Computed values

Pb2Ta2CGe3 (Pmm2) by HSE06 => lowest optical phonon at the zone centre (negative if imaginary) -108.7 cm⁻¹
LaPdAl4Ge2 (R-3m) by r²SCAN => reflectance (450 nm) 51 %, reflectance (550 nm) 53 %, reflectance (633 nm) 53 %, reflectance (650 nm) 52 %
Ga4LaNaS8 (Fddd), N dopant on a S site (N_{S}), 32h site at (0.0, 0.34, 0.5) by r2SCAN with HSE06 band edges => emission width at 300 K (electron capture at charge 0) 0.49 eV
RhNi3La2P4 (P-4m2) by r²SCAN => states at the Fermi level 0.33 per eV per atom